{"compound": "hcp Pd", "space_group": "P63/mmc", "method": "r2SCAN", "unit cell volume (2 atoms) [Å³]": 29.98}
{"compound": "NaFeF4 (sodium tetrafluoroferrate)", "space_group": "P2_1/c, #14", "method": "r2SCAN", "unit cell volume [Å³]": 153.2, "number of formula units Z": 2}
{"compound": "Ga2AlBP4", "space_group": "P3m1", "method": "OFR2", "unit cell volume [Å³]": 144.5, "number of atoms in the cell": 8}
{"compound": "NaGa2H7", "space_group": "R-3c, #167", "method": "r2SCAN", "unit cell volume (hexagonal axes, Z = 6) [Å³]": 960.6}
{"compound": "Nb2Ir3", "space_group": "I4/mmm", "method": "r2SCAN", "unit cell volume (10 atoms) [Å³]": 161.1}
{"compound": "MnAg", "space_group": "R-3m, #166", "method": "PBEsol", "remark": "not the ground state", "unit cell volume (hexagonal axes, Z = 3) [Å³]": 92.71}
{"compound": "CaScNi2Al4", "space_group": "Amm2, #38", "method": "MACE-MPA-0 (machine-learned potential)", "unit cell volume (Z = 2) [Å³]": 270.8}
{"compound": "V5Ir", "space_group": "Cmmm", "method": "r2SCAN", "unit cell volume (Z = 2) [Å³]": 158.5}
{"compound": "NiHfTe4", "space_group": "P6_3/mmc, #194", "method": "r2SCAN+rVV10", "unit cell volume (Z = 2) [Å³]": 327.1}
{"compound": "ZrTaMo3", "space_group": "Fmm2, #42", "method": "EAM (force field)", "unit cell volume (Z = 4) [Å³]": 341.7}
{"compound": "Ba3Ti2SnO9", "space_group": "Cm, #8", "method": "PBE", "unit cell volume [Å³]": 407.1, "number of atoms in the cell": 30, "volume per atom [Å³]": 13.57}
{"compound": "α-MoB2", "space_group": "P6/mmm", "method": "MS2", "unit cell volume [Å³]": 26.07, "number of atoms in the cell": 3}
{"compound": "PtS2Cl6", "space_group": "P-1, #2", "method": "rev-vdW-DF2", "unit cell volume [Å³]": 223.7, "number of atoms in the cell": 9, "volume per atom [Å³]": 24.86}
{"compound": "BiAsSe3", "space_group": "P2_1/m, #11", "method": "PBEsol", "unit cell volume (10 atoms) [Å³]": 263.6}
{"compound": "Th2SiGeSe2", "space_group": "Immm", "method": "r2SCAN", "unit cell volume (12 atoms) [Å³]": 287.6}
{"compound": "Mn2CoSn3", "space_group": "Cmmm, #65", "method": "PBEsol", "unit cell volume [Å³]": 209.6, "number of atoms in the cell": 12}